Computed values

LaAg5 (F-43m) / r2SCAN (remark: metallic, and in good metals electrons carry most of the heat) / κ_e (Wiedemann–Franz, 300 K) 19 W/(m·K) / ratio of bulk to shear moduli (K/G) 3.74 / speed of sound (longitudinal) 3.57 km s⁻¹ / transverse acoustic velocity 1.58 km s⁻¹ / mean sound velocity v_m 1.79 km s⁻¹ / Debye temperature 194 K / amorphous limit of the lattice thermal conductivity 0.50 W/(m·K)
Na3NbO4 (P2/c) / r²SCAN+rVV10 / shear modulus of elasticity 53 GPa / modulus of elasticity in tension 132 GPa
calcium silicon nitride (I-42d, No. 122) / r2SCAN / m_e* (∥ ab) 1.8 mₑ / electron effective mass along [001] 1.6 mₑ
ZrMn2Ga5 (I4/mmm, No. 139) / r2SCAN / magnetization M 0.77 μB per atom
Mn2Co2SiGe (P-6m2), 1 + 1 superlattice / MACE-MPA-0 (machine-learned potential) / shear modulus (VRH average) 70.76 GPa / VRH-averaged elastic modulus E 182.5 GPa / maximum zone-centre phonon frequency ω_max of the modelled cell 356.3 1/cm / Poisson's ratio ν_H in the Hill approximation 0.290 / polycrystalline longitudinal sound velocity 5.608 km s⁻¹ / v_t (polycrystal) 3.051 km s⁻¹
Zr4V5 (I4/mmm, No. 139), cell parameters taken from Ta4V5 / PBEsol / DOS within ~0.2 eV of E_F 1.370 states/eV per atom
Y2GaSi2 (P4/mbm, No. 127) / r2SCAN / shear modulus of elasticity 46.8 GPa / modulus of elasticity in tension 117 GPa / Poisson's coefficient ν 0.25 / calculated density 4.91 g/cc / bulk modulus under hydrostatic loading 75.7 GPa / universal anisotropy index (5G_V/G_R + K_V/K_R − 6) 1.8
KNaTe (Pnma, No. 62), electrons as charge carriers / HSE06+SOC / Seebeck coefficient S at T = 900 K and doping concentration 1e+18 cm⁻³ -449 uV/K / Seebeck coefficient S at T = 900 K and doping concentration 1e+19 cm⁻³ -256 uV/K / Seebeck coefficient S at T = 900 K and doping concentration 1e+20 cm⁻³ -97 uV/K